Calculated properties

orthorhombic Al1 Ba4 Ir2 O10 (Cmc21, no. 36)
functional: DFT (r2SCAN)
effective mass of electrons: 11.00 m₀